Computed values

tantalum tungsten carbide TaW₃C₄ [P6̄m2], (213̄0) facet / r2SCAN meta-GGA / surface energy per unit area: 3.65 J/m^2
LiCo₂Ga₃ intermetallic [P3̄m1], (101̄0) facet / r2SCAN meta-GGA / surface energy per unit area: 1.24 J/m^2
X2 phase YSO, (111̄) facet / r2SCAN meta-GGA / surface energy per unit area: 1.28 J/m^2
magnesium mercury telluride Mg₂HgTe₃ [Cc], (331̄) facet / r2SCAN meta-GGA / surface energy per unit area: 0.30 J/m^2
hafnium palladium silicide Hf₂PdSi₂ [C2/m], (100) facet, 4.5-Å-thick slab / DFT (PBEsol) / surface energy per unit area: 2.30 J/m^2
BaMgZnGa₂ intermetallic [I4̄m2], (100) facet, 6.8-Å-thick slab / PET-MAD-S 1.6 (machine-learned potential) / surface energy per unit area: 0.86 J/m^2
MgHf2O5 [Cmcm], (001) surface / r2SCAN meta-GGA / surface energy per unit area: 1.19 J/m^2
Gd2S3-type Y2O3 [Pnma], (001) surface, 19.2 Å film / CHGNet 0.3.0 (machine-learned potential) / surface energy per unit area: 1.31 J/m^2; vs expt.: Y2O3 (cubic, Ia-3): mean surface energy = 1.66 J/m² (surface enthalpy)